Computed values

Ir₆ZrGe₃Si₃ (P-6m2) / PET-OMat-S (machine-learned potential) / unit cell volume (Z = 1): 204.6 Å³
Al₅Rh₆Hf (Cmmm) / r2SCAN / unit cell volume (Z = 2): 334.7 Å³
Al₃InMg₂O₈ (Cm) / PBEsol / unit cell volume: 292.8 Å³ / number of formula units Z: 2 / volume per atom: 10.46 Å³
ZrPtSiGe (Pmm2) / LDA / unit cell volume (Z = 2): 131.5 Å³ / volume per atom: 16.44 Å³
BaSr2In (I4/mmm) / HSE06 / unit cell volume (16 atoms): 764.9 Å³
Na2BiH (I4mm) / r2SCAN / unit cell volume: 217.2 Å³ / number of formula units Z: 2
CaF₂ (Fm-3m) / r2SCAN+D3(BJ) / unit cell volume: 159.8 Å³ / number of formula units Z: 4
FeLaTe₃ (Pm-3m) / PBE / unit cell volume (5 atoms): 141.4 Å³ / volume per atom: 28.29 Å³